When Pt4Ru4Mo4W3Ta (Immm, No. 71) (under biaxial strain of -4.5% in the (001) plane) is calculated with r2SCAN, the longest center-to-vertex distance in the W coordination polyhedron is 2.788 Å and the strain component in the direction normal to (001) is 4.317 %.

We ran r2SCAN on ZnPtRh (Pm, No. 6) and found that its unscreened Drude plasma energy is 5.77 eV, its minimum unscreened ħω_p over polarizations is 4.61 eV, its plasmonic quality factor −ε1/ε2 at 633 nm is 0.70, its absorptance averaged over the solar spectrum in the opaque limit is 29 %, its visible light transmittance of a 10 nm film is 22 % and its bandwidth of hyperbolic dispersion is 0.00 eV.

We ran HSE06 on GaSc3In2N6 (Pm, No. 6) and found that its theoretical Eg is 2.38 eV.

When a neutral vacant Cu site (VCu) in chalcostibite copper antimony disulphide (Cu-rich) is calculated with r2SCAN+rVV10, the formation energy before geometry optimization is 0.82 eV.

We ran r2SCAN on PtCoY2 (Amm2, No. 38) and found that its mass density is 8.20 g cm⁻³.

When Rb3HTe (Pm-3m, No. 221) is calculated with r2SCAN+rVV10 shifted to the HSE06 gap, the zero-frequency electronic refractive index is 1.95, the ε∞ is 3.79, the refractive index at 589 nm is 2.06, the reciprocal dispersive power is 11, the optical absorption edge at 1 μm⁻¹ (direct transitions only) is 3.58 eV and the theoretical absorption threshold measured from the band-gap energy is 0.02 eV.

We ran r2SCAN on ZrSc3N3 (C2/m, No. 12) (spin-orbit: if heavy) and found that its electron-phonon-coupling-weighted log-average phonon energy is 33.8 meV, its clean-limit λL (r2SCAN, SOC-corrected where applicable) is 79 nm, its ξ0 (clean limit, r2SCAN + any SOC correction) is 424 nm, its relative spread of the superconducting gap over the Fermi surface (r2SCAN, with any SOC correction) is 172 % and its λ × mean-squared phonon energy from r2SCAN (SOC correction included, if any) is 696 meV².

When MnLiP2S6 (C2, No. 5) is calculated with HSE06, the theoretical Eg^dir is 1.03 eV.

We ran r2SCAN on SnLa2O2S3 (Pnma, No. 62) and found that its mean Bader atomic volume of lanthanum is 19.5 Å3, its mean Bader atomic volume of tin is 16.8 Å3, its mean Bader atomic volume of oxygen is 13.1 Å3 and its mean Bader atomic volume of sulfur is 28.1 Å3.

When CoNi3Se8 (C2/m, No. 12) is calculated with r2SCAN+rVV10, the interband part of Im ε(ω) at a photon energy of 0.5 eV is 41, the interband part of Im ε(ω) at a photon energy of 0.75 eV is 34, the interband part of Im ε(ω) at a photon energy of 1 eV is 29, the interband part of Im ε(ω) at a photon energy of 1.25 eV is 30, the interband part of Im ε(ω) at a photon energy of 1.5 eV is 30 and the interband part of Im ε(ω) at a photon energy of 2 eV is 22.

When a film of LiBr(100) (Fm-3m) on NaLuS2(10-14) (R-3m) is calculated with r2SCAN+rVV10, the W_sep is 0.782 J/m², the shortest nearest-neighbour distance across the interface is 2.51 Å and the interfacial dipole shift is 0.155 eV.

When UK2BrCl6 (P1, No. 1) is calculated with r2SCAN+U, the K 3p PDOS per atom integrated over occupied states is 6.0, the potassium 3p band centre (filled states only, valence band top at zero) is -12.60 eV, the U 6d PDOS per atom integrated over occupied states is 2.5, the U 5f PDOS per atom integrated over occupied states is 2.6, the uranium 5f band centre (filled states only, valence band top at zero) is -2.24 eV and the Br 4p PDOS per atom integrated over occupied states is 5.8.

We ran r2SCAN + spin-orbit coupling on InSe3 (P1, No. 1) (remark: The undoped crystal's own electrons and holes change the coefficient by 10 μV/K or more up to 10¹⁹ per cm³ at 900 K, and the second set's often at heavier doping and lower temperature too. Those values, of which some even have their sign reversed, hang on the gap, and on giving electrons and holes the same relaxation time. r2SCAN usually makes a gap too narrow. HSE06 gives these bands a gap of 1.40 eV) and found that its relaxation-time-normalized electrical conductivity of the undoped crystal along its most conductive axis at 600 K is 0.0031 ×10¹⁸ per Ω m s, its relaxation-time-normalized electrical conductivity of the undoped crystal along its most conductive axis at 900 K is 0.093 ×10¹⁸ per Ω m s, its electrical conductivity divided by relaxation time (undoped, second-best conducting axis, 600 K) is 0.00071 ×10¹⁸ per Ω m s, its electrical conductivity divided by relaxation time (undoped, second-best conducting axis, 900 K) is 0.023 ×10¹⁸ per Ω m s, its intrinsic conductivity per relaxation time σ/τ at 600 K along the least conductive axis is 0.00045 ×10¹⁸ per Ω m s and its intrinsic conductivity per relaxation time σ/τ at 900 K along the least conductive axis is 0.017 ×10¹⁸ per Ω m s.

We ran r2SCAN on InZnF5 (C2/c, No. 15) and found that its mn* at 2° to the bc-plane normal is 0.45 mₑ, its me* along b is 0.47 mₑ and its electron effective mass me* at 2° from c is 0.50 mₑ.

When ZnTi4Si7 (I-4m2, No. 119) is calculated with r2SCAN, the interband part of Im ε(ω) at a photon energy of 3 eV is 21 and the interband part of Im ε(ω) at a photon energy of 5 eV is 16.

We ran HSE06 on NpCsI6 (R-3m, No. 166) and found that its theoretical Eg is 0.00 eV.

When C16H14CuIN2S3 (P-1) is calculated with r2SCAN+rVV10, the single-crystal elastic constant C44 is 4.1 GPa, the single-crystal elastic constant C55 is 7.4 GPa, the single-crystal elastic constant C66 is 5.4 GPa, the single-crystal elastic constant C14 is -4.6 GPa, the single-crystal elastic constant C15 is -2.3 GPa and the single-crystal elastic constant C16 is -4.7 GPa.

We ran r2SCAN on Rh6MoW (P-6m2, No. 187) and found that its PDOS(EF) of tungsten 5d orbitals per eV per atom of W is 0.43, its PDOS(EF) of molybdenum 4d orbitals per eV per atom of Mo is 0.68 and its PDOS(EF) of rhodium 4d orbitals per eV per atom of Rh is 0.85.

When Ba2MgBi2 (Ibam) is calculated with r2SCAN+rVV10, the ratio of bulk to shear moduli (K/G) is 2.00, the longitudinal elastic wave velocity (vl) is 2.94 km s⁻¹, the speed of sound (transverse waves) is 1.61 km s⁻¹, the mean acoustic wave velocity is 1.79 km s⁻¹, the Debye temperature θD is 157 K and the minimum lattice thermal conductivity is 0.30 W/m·K.

We ran PBEsol on Ru2TiSc(331) surface (Fm-3m, No. 225) and found that its work function φ is 3.93 eV.

We ran r2SCAN+rVV10 on Np3Tl4NaS8 (R-3m, No. 166) and found that its volume is 26.3 Å^3/atom.

When Mo2FeB2 (molybdenum iron boride) (Immm, No. 71) is calculated with r2SCAN, the worst-axis ρ0λ is 18.7 ×10⁻¹⁶ Ω m².

When CsYbInTe3 (Cmcm) is calculated with r2SCAN+rVV10, the theoretical Eg is 0.00 eV.

When electrons trapped by the film itself in amorphous HfO2 (mean over sites) is calculated with HSE06 (remark: this method failed its lab check; a learned potential made the glass), the effective correlation energy U for charge state -1 is -0.17 eV.